The (112) surface of HfVGe in I4/mmm was studied in DFT (r2SCAN), where its work function equals 4.33 eV. Within r²SCAN+rVV10, a Nb2AlC (0001)/TaNi2 (001) stack is found to have a W_sep of 5.18 J m⁻², a minimum distance across the interface d_min of 2.36 angstrom and a contact potential difference of -0.39 eV. The (102) surface of Sc2PtCuGa4 in Amm2 (ending in half a plane of Sc over Sc and Ga) was studied in DFT (r2SCAN), where its work function equals 3.15 eV. monoclinic Mg2Ga2(CN2)5 in No. 12 was studied in r²SCANh, where its calculated bandgap equals 2.89 eV.